Computed values

SevenNet-0 (machine-learned potential) gives SiGe (Imm2) a unit cell volume of 262.1 Å³, a number of formula units Z of 6 and a volume per atom of 21.84 Å³.
r2SCAN+rVV10 predicts that SiP2OF2 (P-1) has a conventional cell volume (72 atoms) of 1143 Å³ and a volume per atom of 15.88 Å³.
r²SCAN gives cubic CsSnI3 a unit cell volume of 243.3 Å³, a number of atoms in the cell of 5 and a volume per atom of 48.66 Å³.
r²SCAN predicts that CaHfZrIr2 (I-4m2) has a conventional cell volume of 221.7 Å³, a number of atoms in the cell of 10 and a volume per atom of 22.17 Å³.
vdW-DF3-opt2 gives AlB2-type VB2 a cell volume V of 23.28 Å³ and a number of formula units Z of 1.
r²SCAN gives BaB6 (Pm-3m) a unit cell volume (Z = 1) of 78.02 Å³.
r²SCAN gives BaSrZnWO6 (F-43m) a volume of the conventional unit cell (40 atoms) of 519.6 Å³.
DFT-LDA gives Ca4N2ClI (P-6m2) a cell volume of 156.4 Å³ and a number of formula units Z of 1.
r²SCAN predicts that Sn3SiGe4 (Pm) has a volume of the conventional unit cell of 214.2 Å³, a number of formula units Z of 1 and a volume per atom of 26.78 Å³.
GGA-PBEsol gives W3Nb (Cmmm) a cell volume of 128.6 Å³ and a number of formula units Z of 2.
GGA-PBEsol predicts that WMoSn (I4/mmm) has a unit cell volume (12 atoms) of 220.5 Å³.
PET-MAD-S 1.6 (machine-learned potential) predicts that Zn3Cu (I4/mmm) has a volume of the conventional unit cell of 105.3 Å³ and a number of atoms in the cell of 8.
DFT-LDA predicts that 2H-Au has a unit-cell volume of 33.76 Å³, a number of atoms in the cell of 2 and a volume per atom of 16.88 Å³.
r²SCAN gives TiTe (Pnma) a conventional cell volume (8 atoms) of 172.6 Å³ and a volume per atom of 21.57 Å³.
r2SCAN+rVV10 predicts that NaGe10MoTe8Se4 (P3m1) has a cell volume V of 614.9 Å³ and a number of atoms in the cell of 24.
r²SCAN gives Zr3Ta3N (Fd-3m) a unit-cell volume (112 atoms) of 2012 Å³.
r²SCAN gives V3MoN4 (P-6m2) a unit-cell volume (8 atoms) of 71.46 Å³.
LAK gives AuGa2 (Fm-3m) a cell volume (Z = 4) of 240.1 Å³.
r2SCAN+SOC gives LaScCS (R3m) a unit cell volume (hexagonal axes) of 230.7 Å³ and a number of formula units Z of 3.
r²SCAN predicts that KNaCu2TeSe (P-3m1) has a unit-cell volume (12 atoms) of 288.5 Å³.
DFT-LDA gives AgCuBr6 (P312) a unit cell volume (8 atoms) of 189.6 Å³.
r²SCAN gives Mg2AlO2(BO3) (Pbam) a unit cell volume (36 atoms) of 321.8 Å³ and a volume per atom of 8.940 Å³.
GGA-PBEsol gives Li4Cl3Br (R-3m) a unit cell volume (hexagonal axes) of 417.8 Å³ and a number of formula units Z of 3.
r²SCAN predicts that BiInO4 (P2/c) has a unit cell volume of 156.7 Å³, a number of atoms in the cell of 12 and a volume per atom of 13.06 Å³.